Calculated properties

Q: What does GGA-PBEsol give for AuAs3O6 (P2/m) (remark: doubtful: the gap is so narrow that the bands may be inverted)?
A: The hole mass (harmonic mean over directions) is 1.494 m_e.

Q: What does r2SCAN+D3(BJ) give for xenon (Xe) (Im-3m) (remark: doubtful)?
A: The hole mass (harmonic mean over directions) is 1.600 m_e.

Q: What does r²SCAN give for RhSrBaH5 (Imm2) (uniaxially strained by +2.4% along [100])?
A: The hole mass (harmonic mean over directions) is 1.690 m_e, the energy relative to the unstrained cell is 1.080 meV/atom and the uniaxial stress, positive in tension is 1.095 GPa.

Task: estimate the r²SCAN result for lead hafnate (PbHfO3) (Amm2).
Answer: hole mass (harmonic mean over directions) 0.590 m_e

Task: estimate the vdW-DF3-opt1 result for ordered Ga0.8Al0.2P0.4As0.6 (Imm2).
Answer: hole mass (harmonic mean over directions) 0.152 m_e

Task: estimate the r2SCAN+rVV10 result for Cs2SrMgBr6 (Fm-3m) (remark: doubtful).
Answer: hole mass (harmonic mean over directions) 1.330 m_e

Task: estimate the SG4 result for ordered PbSe1.5S0.5 (Pm).
Answer: hole mass (harmonic mean over directions) 0.405 m_e and highest zone-centre vibration of the computed cell 359.5 cm⁻¹

Task: estimate the GGA-PBEsol result for Cd4SnSe5 (I-4) (remark: doubtful).
Answer: hole mass (harmonic mean over directions) 4.835 m_e

Q: What does r2SCAN+D3(BJ) give for BaLi2Se2 (P-3m1)?
A: The hole mass (harmonic mean over directions) is 0.578 m_e.

Q: What does mBEEF give for ordered Tl2CSe2.5S0.5 (P1)?
A: The hole mass (harmonic mean over directions) is 1.101 m_e.

Task: estimate the TASK result for PbSr4Te5 (I4/mmm).
Answer: hole mass (harmonic mean over directions) 0.271 m_e

Task: estimate the GGA-PBEsol result for Na3TeO3F3 (R3) (remark: doubtful).
Answer: hole mass (harmonic mean over directions) 5.681 m_e

Q: What does r²SCAN give for ordered Li4Sn0.5Ge0.5O4 (Amm2)?
A: The hole mass (harmonic mean over directions) is 1.568 m_e and the median energy of the optical transitions is 10.25 eV.

Q: What does r2SCAN+D3(BJ) give for C4S6 (P21/c) (ε_biax = -3% in the (010) plane)?
A: The hole mass (harmonic mean over directions) is 1.853 m_e.

Task: estimate the mBEEF result for GaNaSi (P63/mmc).
Answer: hole mass (harmonic mean over directions) 0.207 m_e

Q: What does r²SCAN give for ordered Cd0.75Hg0.25Se0.5S0.25Te0.25 (Cm)?
A: The hole mass (harmonic mean over directions) is 0.182 m_e, the highest zone-centre vibration of the computed cell is 250.3 cm⁻¹ and the energy of mixing from Cd3HgSe3Te and Cd3HgS3Te in the Cm structure is 0.531 meV/atom.

Task: estimate the r²SCAN result for HgCd5Te6 (C2).
Answer: hole mass (harmonic mean over directions) 0.170 m_e

Q: What does GGA-PBEsol give for ordered Mg0.5Hg0.5Te (Pmn21) (uniaxially strained by -0.75% along [010])?
A: The hole mass (harmonic mean over directions) is 0.398 m_e, the energy relative to the unstrained cell is 0.240 meV/atom and the uniaxial stress, positive in tension is -0.267 GPa.

Task: estimate the r²SCAN result for carbon disulfide (CS2) (Cmce) (P = 3 GPa).
Answer: hole mass (harmonic mean over directions) 0.769 m_e

Task: estimate the r2SCAN+D3(BJ) result for Au2CaGeS2Se2 (C2) (+2.4% biaxial strain in (100), no Poisson relaxation).
Answer: hole mass (harmonic mean over directions) 0.655 m_e, energy relative to the unstrained cell 6.063 meV/atom and mean in-plane stress, positive in tension 1.695 GPa

Task: estimate the r²SCAN result for Hg3Mg4S6Se (R3m).
Answer: hole mass (harmonic mean over directions) 0.376 m_e

Q: What does GGA-PBEsol give for KRb3Zn2Se4 (Cm) (remark: doubtful)?
A: The hole mass (harmonic mean over directions) is 1.491 m_e.

Task: estimate the BLYP result for ZnNa2F4 (I4/mmm) (remark: doubtful).
Answer: hole mass (harmonic mean over directions) 1.348 m_e

Task: estimate the r2SCAN+rVV10 result for ZnGeSe2 (R3m).
Answer: hole mass (harmonic mean over directions) 0.627 m_e

Q: What does r2SCAN+D3(BJ) give for C10H20MgO12 (P-1) (at 1.5 GPa) (remark: doubtful)?
A: The hole mass (harmonic mean over directions) is 3.871 m_e.

Task: estimate the SCAN+rVV10 result for MgMoO4 (P4/nbm).
Answer: hole mass (harmonic mean over directions) 2.557 m_e

Q: What does GGA-PBEsol give for Zn5Mg2Se2Te5 (R3m)?
A: The hole mass (harmonic mean over directions) is 0.254 m_e.

Task: estimate the GGA-PBEsol result for PbCd5Se4Te2 (P3m1).
Answer: hole mass (harmonic mean over directions) 0.283 m_e

Q: What does mTASK give for Al5InSbAs5 (Pmm2)?
A: The hole mass (harmonic mean over directions) is 0.372 m_e.

Task: estimate the BEEF-vdW result for ordered ZnS0.25Se0.5Te0.25 (I-42m).
Answer: hole mass (harmonic mean over directions) 0.258 m_e, shear modulus (Hill average) 26.47 GPa, Young's modulus (Hill average) 68.13 GPa, elastic constant C11 75.99 GPa and elastic constant C12 41.87 GPa

Q: What does r2SCAN+D3(BJ) give for Al2SeSBrCl (Pm) (superlattice with 2/2 periodicity) (remark: doubtful: two programs disagree under rev-vdW-DF2)?
A: The hole mass (harmonic mean over directions) is 1.157 m_e.

Task: estimate the r²SCAN result for LaNa3Cl6 (R3) (remark: doubtful).
Answer: hole mass (harmonic mean over directions) 4.764 m_e